First-principles data

formula; symmetry; system; functional; remark; substitutional energy [eV]
Rh2 Sc1 Zr1; Fm-3m; In_Zr, 1/8 substitution; PBEsol; -; 0.25
Pt3 V2; I4/mmm; Ir_Pt (next to 8 Pt and 4 V), 1/15 substitution; r2SCAN; -; 0.25
Ir3 Ti1; P6₃/mmc; Mo_Ti, 1/6 substitution; HSE06; -; 0.97
Y2I3; C2/m; La substituting for Y (9-fold site), 1 in 12; HSE06+D3(BJ); -; -0.01
Hf3S5Te; P3m1; Bi substituting for Te, 1 in 4; OFR2; doubtful: it includes the strain energy of another functional's geometry; 1.33
Ge2 Hf3; P4/mbm; Ta_Hf (6-fold site), 1/18 substitution; HSE06; doubtful: it includes the strain energy of another functional's geometry; 0.62
Ge1 Si9 Sn2; Pmm2; Al_Si (site 4 of 9), 1/36 substitution; optB86b-vdW; doubtful: it includes the strain energy of another functional's geometry; 0.43
Al2 Mo1 O6; P4₂/mnm; vanadium substitutional on Mo, 1/4 substitution; PBEsol; -; 0.58